First-principles data

crystal & symmetry & observed & functional & result \\
\hline
TlAgNpS3 & Cmcm & - & r2SCAN shifted to the HSE06 gap & long-wavelength refractive index 2.68; ε$_{inf}$ 7.17; RI at 589 nm 3.07; optical birefringence (λ → ∞) 0.164; birefringence value (Δn) at λ = 589 nm 0.376; direct absorption onset at α = 1 μm⁻¹ 2.07 eV \\
C$_{16}$H$_{12}$FeN$_{8}$ & C2/c & - & r2SCAN+rVV10 shifted to the HSE06 gap & long-wavelength refractive index 1.85; ε$_{inf}$ 3.42; RI at 589 nm 1.94; optical birefringence (λ → ∞) 0.314; birefringence value (Δn) at λ = 589 nm 0.381; direct absorption onset at α = 1 μm⁻¹ 2.76 eV \\
Ag2SiTeS4 & P1 & - & r2SCAN+rVV10 shifted to the HSE06 gap & long-wavelength refractive index 3.06; ε$_{inf}$ 9.36; RI at 589 nm 4.09; optical birefringence (λ → ∞) 0.869; birefringence value (Δn) at λ = 589 nm 1.949; direct absorption onset at α = 1 μm⁻¹ 2.00 eV \\
Np$_{3}$Li$_{2}$KS$_{8}$ & R3m & - & r2SCAN+rVV10 shifted to the HSE06 gap & long-wavelength refractive index 2.59; ε$_{inf}$ 6.71; RI at 589 nm 2.59; optical birefringence (λ → ∞) 0.446; birefringence value (Δn) at λ = 589 nm 0.377; direct absorption onset at α = 1 μm⁻¹ 1.40 eV \\
HgH$_{4}$TeO$_{6}$ & Pna2$_{1}$ & - & r2SCAN+rVV10 shifted to the HSE06 gap & long-wavelength refractive index 1.79; ε$_{inf}$ 3.22; RI at 589 nm 1.82; optical birefringence (λ → ∞) 0.092; birefringence value (Δn) at λ = 589 nm 0.099; Abbe number 40 \\
BiPbO$_{2}$I & I4mm & - & r2SCAN shifted to the HSE06 gap & long-wavelength refractive index 2.49; ε$_{inf}$ 6.22; RI at 589 nm 2.66; optical birefringence (λ → ∞) 0.121; birefringence value (Δn) at λ = 589 nm 0.160; Abbe number 11 \\
AlPo & P6$_{3}$/mmc & - & r2SCAN shifted to the HSE06 gap with spin–orbit coupling & long-wavelength refractive index 3.12; ε$_{inf}$ 9.75; RI at 589 nm 3.74; optical birefringence (λ → ∞) 0.288; birefringence value (Δn) at λ = 589 nm 0.550; direct absorption onset at α = 1 μm⁻¹ 1.24 eV \\
cubic perovskite HgCsF$_{3}$ & Pm$\bar{3}$m & - & r2SCAN shifted to the HSE06 gap & long-wavelength refractive index 1.67; ε$_{inf}$ 2.78; RI at 589 nm 1.69; direct absorption onset at α = 1 μm⁻¹ 4.86 eV; calculated absorption onset energy minus bandgap 2.43 eV; direct absorption onset at α = 10 μm⁻¹ 5.35 eV \\
SrAg6O4 & Pnna & - & r2SCAN shifted to the HSE06 gap & long-wavelength refractive index 2.47; ε$_{inf}$ 6.12; RI at 589 nm 2.72; optical birefringence (λ → ∞) 0.029; birefringence value (Δn) at λ = 589 nm 0.061; direct absorption onset at α = 1 μm⁻¹ 2.34 eV \\
SrBaCs$_{2}$Br$_{6}$ & P2$_{1}$/c & - & r2SCAN+rVV10 shifted to the HSE06 gap & long-wavelength refractive index 1.69; ε$_{inf}$ 2.84; RI at 589 nm 1.71; optical birefringence (λ → ∞) 0.007; birefringence value (Δn) at λ = 589 nm 0.008; Abbe number 36 \\
PSF$_{3}$ & P2$_{1}$/c & - & r2SCAN+rVV10 shifted to the HSE06 gap & long-wavelength refractive index 1.58; ε$_{inf}$ 2.49; RI at 589 nm 1.60; optical birefringence (λ → ∞) 0.188; birefringence value (Δn) at λ = 589 nm 0.204; Abbe number 43 \\
Cs$_{2}$CaSe$_{2}$O$_{6}$ & R$\bar{3}$m & - & r2SCAN shifted to the HSE06 gap & long-wavelength refractive index 1.75; ε$_{inf}$ 3.06; RI at 589 nm 1.78; optical birefringence (λ → ∞) 0.115; birefringence value (Δn) at λ = 589 nm 0.124; Abbe number 43 \\
C$_{10}$H$_{11}$Br$_{2}$CuNO$_{5}$S & P$\bar{1}$ & - & r2SCAN+rVV10 shifted to the HSE06 gap & long-wavelength refractive index 1.79; ε$_{inf}$ 3.19; RI at 589 nm 1.83; optical birefringence (λ → ∞) 0.358; birefringence value (Δn) at λ = 589 nm 0.404; Abbe number 23 \\
YInCl4 & C2/c & - & r2SCAN+rVV10 shifted to the HSE06 gap & long-wavelength refractive index 1.92; ε$_{inf}$ 3.69; RI at 589 nm 1.98; optical birefringence (λ → ∞) 0.046; birefringence value (Δn) at λ = 589 nm 0.052; Abbe number 21 \\
Ge$_{2}$S$_{3}$ & Pnma & Ge2S3 (amorphous): refractive index = 2.3 & r2SCAN+rVV10 shifted to the HSE06 gap & long-wavelength refractive index 3.02; ε$_{inf}$ 9.14; RI at 589 nm 3.36; optical birefringence (λ → ∞) 0.068; birefringence value (Δn) at λ = 589 nm 0.138; direct absorption onset at α = 1 μm⁻¹ 1.25 eV \\
C19H18FNO & P21 & - & r2SCAN+rVV10 shifted to the HSE06 gap & long-wavelength refractive index 1.74; ε$_{inf}$ 3.04; RI at 589 nm 1.78; optical birefringence (λ → ∞) 0.132; birefringence value (Δn) at λ = 589 nm 0.154; Abbe number 24 \\
BiAgSCl$_{2}$ & Cmcm & - & r2SCAN shifted to the HSE06 gap with spin–orbit coupling & long-wavelength refractive index 2.57; ε$_{inf}$ 6.63; RI at 589 nm 2.96; optical birefringence (λ → ∞) 0.159; birefringence value (Δn) at λ = 589 nm 0.352; direct absorption onset at α = 1 μm⁻¹ 1.95 eV \\
AlCuTe$_{2}$ & Pm & AlCuTe2 (chalcopyrite, I-42d): refractive index = 3.3 & r2SCAN+rVV10 shifted to the HSE06 gap & long-wavelength refractive index 2.82; ε$_{inf}$ 7.95; RI at 589 nm 3.10; optical birefringence (λ → ∞) 0.111; birefringence value (Δn) at λ = 589 nm 0.140; direct absorption onset at α = 1 μm⁻¹ 2.28 eV \\
ZnSe & P4$_{2}$/mnm & ZnSe (F-43m): refractive index = 2.43 (IR window material), electronic permittivity = 6.1 (300 K) & r2SCAN shifted to the HSE06 gap & long-wavelength refractive index 2.40; ε$_{inf}$ 5.78; RI at 589 nm 2.56; optical birefringence (λ → ∞) 0.008; birefringence value (Δn) at λ = 589 nm 0.003; direct absorption onset at α = 1 μm⁻¹ 2.59 eV \\
Sr3Ca3SnS8 & R-3m & - & r2SCAN+rVV10 shifted to the HSE06 gap & long-wavelength refractive index 2.16; ε$_{inf}$ 4.67; RI at 589 nm 2.32; optical birefringence (λ → ∞) 0.005; birefringence value (Δn) at λ = 589 nm 0.014; direct absorption onset at α = 1 μm⁻¹ 2.18 eV \\
TiH$_{2}$Cl$_{3}$ & P6$_{3}$/mmc & - & r2SCAN+U+rVV10 shifted to the HSE06 gap & long-wavelength refractive index 1.82; ε$_{inf}$ 3.31; RI at 589 nm 1.88; optical birefringence (λ → ∞) 0.187; birefringence value (Δn) at λ = 589 nm 0.224; direct absorption onset at α = 1 μm⁻¹ 4.00 eV \\
CdBiCsCl$_{6}$ & P312 & - & r2SCAN+rVV10 shifted to the HSE06 gap & long-wavelength refractive index 1.78; ε$_{inf}$ 3.18; RI at 589 nm 1.83; optical birefringence (λ → ∞) 0.017; birefringence value (Δn) at λ = 589 nm 0.020; Abbe number 24 \\
TiCr$_{3}$Ag$_{3}$S$_{8}$ & Cm & - & r2SCAN shifted to the HSE06 gap & long-wavelength refractive index 3.01; ε$_{inf}$ 9.06; RI at 589 nm 3.66; optical birefringence (λ → ∞) 0.160; birefringence value (Δn) at λ = 589 nm 0.100; direct absorption onset at α = 1 μm⁻¹ 1.63 eV \\
NbYON$_{2}$ & Pmc2$_{1}$ & - & r2SCAN shifted to the HSE06 gap & long-wavelength refractive index 2.87; ε$_{inf}$ 8.21; RI at 589 nm 3.17; optical birefringence (λ → ∞) 0.277; birefringence value (Δn) at λ = 589 nm 0.419; direct absorption onset at α = 1 μm⁻¹ 2.55 eV \\